Calculated properties

Crystal & Space group & Method & Result & experiment \\
\hline
HgRh(SO$_4$)$_2$ & P$\bar{1}$ & HSE06 & max. abs. magnetic moment per Hg atom (within atomic spheres) 0.37 μ_B & - \\
Li$_6$CoFe(CO$_3$)$_2$(PO$_4$)$_2$ & Pm & HSE06 & max. abs. magnetic moment per Fe atom (within atomic spheres) 3.42 μ_B; max. abs. magnetic moment per Co atom (within atomic spheres) 2.60 μ_B & - \\
FeBPO$_4$(OH)$_2$ & P3$_2$21 & HSE06 & max. abs. magnetic moment per Fe atom (within atomic spheres) 3.51 μ_B & - \\
Cs2ReO2S2 & C2/c & HSE06 & max. abs. magnetic moment per Re atom (within atomic spheres) 0.28 μ_B & - \\
Ag1 Cl8 Ir1 Li2 & P$\bar{1}$ & HSE06 & max. abs. magnetic moment per Ir atom (within atomic spheres) 0.48 μ_B; max. abs. magnetic moment per Ag atom (within atomic spheres) 0.35 μ_B; max. abs. magnetic moment per Cl atom (within atomic spheres) 0.11 μ_B & - \\
lanthanum manganite & P6$_3$/mmc & HSE06 & max. abs. magnetic moment per Mn atom (within atomic spheres) 3.29 μ_B & LaMnO3 (Pnma): ordered moment = 3.7 μB (for Mn) \\
RbKRhCl$_6$ & P312 & HSE06 & max. abs. magnetic moment per Rh atom (within atomic spheres) 0.67 μ_B & - \\
Rb$_4$Pa$_3$Si$_4$O$_{17}$ & C2/m & HSE06 & max. abs. magnetic moment per Pa atom (within atomic spheres) 0.69 μ_B & - \\
BaMn$_2$AmO$_5$ & P4/mmm & HSE06 & max. abs. magnetic moment per Am atom (within atomic spheres) 5.53 μ_B; max. abs. magnetic moment per Mn atom (within atomic spheres) 3.73 μ_B & - \\
CaCr$_2$O(PO$_4$)$_2$ & Pnma & HSE06 & max. abs. magnetic moment per Cr atom (within atomic spheres) 2.51 μ_B & - \\
Tl$_3$BaMn$_2$F$_9$ & P$\bar{3}$m1 & HSE06 & max. abs. magnetic moment per Mn atom (within atomic spheres) 4.20 μ_B & - \\
Bi$_2$CuMnO$_6$ & C2 & HSE06 & max. abs. magnetic moment per Mn atom (within atomic spheres) 2.68 μ_B; max. abs. magnetic moment per Cu atom (within atomic spheres) 0.73 μ_B & - \\
Ca3CuIrO6 & C2/c & HSE06 & max. abs. magnetic moment per Cu atom (within atomic spheres) 0.70 μ_B; max. abs. magnetic moment per Ir atom (within atomic spheres) 0.50 μ_B; max. abs. magnetic moment per O atom (within atomic spheres) 0.11 μ_B & - \\
Rb$_2$KNi$_2$F$_7$ & I4/mmm & HSE06 & max. abs. magnetic moment per Ni atom (within atomic spheres) 1.75 μ_B & - \\
K$_2$AgPdF$_6$ & Fm$\bar{3}$m & HSE06 & max. abs. magnetic moment per Pd atom (within atomic spheres) 0.97 μ_B; max. abs. magnetic moment per Ag atom (within atomic spheres) 0.21 μ_B & - \\
Cr$_2$SnTeO$_8$ & Cmmm & HSE06 & max. abs. magnetic moment per Cr atom (within atomic spheres) 2.45 μ_B & - \\
GeVMoO$_6$ & Pc & HSE06 & max. abs. magnetic moment per Mo atom (within atomic spheres) 1.02 μ_B; max. abs. magnetic moment per V atom (within atomic spheres) 0.88 μ_B & - \\
Mn$_3$Cr$_2$Sn(PO$_4$)$_6$ & P1 & HSE06 & max. abs. magnetic moment per Mn atom (within atomic spheres) 4.07 μ_B; max. abs. magnetic moment per Cr atom (within atomic spheres) 2.53 μ_B & - \\
Tl2CdMnF6 & Fm-3m & HSE06 & max. abs. magnetic moment per Mn atom (within atomic spheres) 4.25 μ_B & - \\
Na2BiSnBr8 & P2/m & HSE06 & max. abs. magnetic moment per Sn atom (within atomic spheres) 0.22 μ_B; max. abs. magnetic moment per Br atom (within atomic spheres) 0.11 μ_B & - \\
Ce$_2$CuO$_2$Se$_2$ & P4$_2$/nmc & HSE06 & max. abs. magnetic moment per Ce atom (within atomic spheres) 0.67 μ_B; max. abs. magnetic moment per Cu atom (within atomic spheres) 0.10 μ_B & - \\
Ca2Mn9O13 & P-1 & HSE06 & max. abs. magnetic moment per Mn atom (within atomic spheres) 4.19 μ_B & - \\
Cs$_2$TlTiCl$_6$ & P$\bar{1}$ & HSE06 & max. abs. magnetic moment per Ti atom (within atomic spheres) 0.83 μ_B & - \\
Ce2Ti2SiO9 & C2/m & HSE06 & max. abs. magnetic moment per Ce atom (within atomic spheres) 0.94 μ_B & - \\